DFT results

According to r2SCAN+D3(BJ), Br [P21/c] has a cell volume V (4 atoms) of 128.1 Å³.

At the LDA level, NiCuAl2 [P4/mmm, No. 123] shows a cell volume V of 47.58 Å³ and a number of formula units Z of 1.

At the PBEsol level, MnCrF4 [Cmmm, No. 65] shows a cell volume V (12 atoms) of 150.0 Å³.

At the r2SCAN level, Na8Ca [I4/mmm] shows a cell volume V of 685.8 Å³ and a number of atoms in the cell of 18.

At the PBE level, Hf2ZrGeO8 [R3m] shows a cell volume V (hexagonal axes, Z = 3) of 384.8 Å³.

At the SevenNet-l3i5 (machine-learned potential) level, cubic BaTiO3 shows a cell volume V (5 atoms) of 65.69 Å³.

At the r2SCAN level, Y2In [P63/mmc, No. 194] shows a cell volume V of 170.4 Å³ and a number of atoms in the cell of 6.

At the r2SCAN+U level, CuNbWO6 [R3, No. 146] shows a cell volume V (hexagonal axes, Z = 3) of 324.3 Å³.

At the r2SCAN level, Ca8PdAu2 [Cm] shows a cell volume V of 708.8 Å³, a number of atoms in the cell of 22 and a volume per atom of 32.22 Å³.

At the PET-OMat-S (machine-learned potential) level, CsKBa4As2Br4 [Imm2, No. 44] shows a cell volume V of 989.3 Å³ and a number of formula units Z of 2.

According to r2SCAN, MgNi2-type TaCo2 has a cell volume V (24 atoms) of 307.4 Å³ and a volume per atom of 12.81 Å³.

At the r2SCAN level, Pd12Ag6Se [R-3, No. 148] shows a cell volume V (hexagonal axes) of 895.5 Å³, a number of atoms in the cell of 57 and a volume per atom of 15.71 Å³.

According to r2SCAN, Sc3CBi [Pm-3m, No. 221] has a cell volume V of 94.85 Å³, a number of atoms in the cell of 5 and a volume per atom of 18.97 Å³.

At the r2SCAN+U level, Mg2Mn2CrO8 [Cm, No. 8] shows a cell volume V (Z = 2) of 280.5 Å³.

At the r2SCAN level, K4LaPu3O12 [I4/mmm, No. 139] shows a cell volume V of 648.0 Å³, a number of formula units Z of 2 and a volume per atom of 16.20 Å³.

At the PBEsol level, VPt8 [I4/mmm, No. 139] shows a cell volume V (Z = 2) of 264.6 Å³.

According to PBEsol, ScNbSiGe [Pmc21, No. 26] has a cell volume V (Z = 2) of 132.3 Å³.

According to PET-OMat-S (machine-learned potential), Sn3Ge2SiC2 [Pm] has a cell volume V of 178.0 Å³, a number of atoms in the cell of 8 and a volume per atom of 22.25 Å³.

At the PBEsol level, Li2AgGe [Fm-3m] shows a cell volume V of 235.8 Å³ and a number of formula units Z of 4.

At the HSE06 level, CaPuO4 [C2/m, No. 12] shows a cell volume V of 149.3 Å³ and a number of formula units Z of 2.

According to r2SCAN+rVV10, CsAlTe2 [C2/c, No. 15] has a cell volume V of 639.6 Å³ and a number of atoms in the cell of 16.

At the r2SCAN level, hcp V shows a cell volume V (2 atoms) of 27.26 Å³ and a volume per atom of 13.63 Å³.

At the MACE-MPA-0 (machine-learned potential) level, Fe3In2 [R-3m, No. 166] shows a cell volume V (hexagonal axes, 30 atoms) of 490.7 Å³ and a volume per atom of 16.36 Å³.

According to PET-MAD-S 1.6 (machine-learned potential), BaY2ZnSe5 [I4/mcm, No. 140] has a cell volume V of 909.2 Å³ and a number of atoms in the cell of 36.